Crystal, Symmetry, Case, Method, Remark, Defect formation energy at mid-gap [eV]
BaP10, Cmc2_1, "substitutional silicon on the phosphorus site, 4a site (0, 0.41, 0.22), most favorable growth conditions for the defect", r2SCAN with HSE06 band edges, further charges may be stable, 1.26
tetragonal KBH4, -, "potassium vacancy, atomic chemical potentials pinned by the products of host decomposition", r2SCAN with HSE06 band edges, -, 3.38
TmAl3C3, P6_3/mmc, "carbon vacancy, 4f site at (1/3, 2/3, 0.09), at the chemical potential limit minimizing the defect formation energy", r2SCAN with HSE06 band edges, further charges may be stable, 0.42
Zn2SiO4, I-42d, "substitutional aluminum on the zinc site, under the most favorable growth conditions for the defect", r2SCAN with HSE06 band edges, -, -0.45
diamond-cubic Ge, Fd-3m, "interstitial Zn, in the growth that favours it most", r2SCAN with HSE06 band edges, -, 2.69
ordered Mg0.5Hg0.25Cd0.25Se, I-42m, "substitutional lithium on the magnesium site, under the most favorable growth conditions for the defect", r2SCAN+rVV10 with HSE06 band edges, -, 0.39
BaAgSb, P63/mmc, "interstitial H, in the growth that favours it most", r2SCAN+rVV10 with HSE06 band edges, -, 0.74
rutile TiO2, -, "substitutional cerium on the titanium site, under the most favorable growth conditions for the defect", r2SCAN with HSE06 band edges, further charges may be stable, 1.83
LiTaF6, R-3, "lithium vacancy, under the most favorable growth conditions for the defect", r2SCAN with HSE06 band edges, -, -0.16
BeSnAsP, I2_12_12_1, "substitutional oxygen on the phosphorus site, under the most favorable growth conditions for the defect", r2SCAN with HSE06 band edges, further charges may be stable, 3.06
MgP2O6, C2/c, "oxygen interstitial, under the most favorable growth conditions for the defect", r2SCAN with HSE06 band edges, -, 2.27
wurtzite ZnSe, P6_3mc, "substitutional nitrogen on the selenium site, under the most favorable growth conditions for the defect", r2SCAN with HSE06 band edges, -, 1.67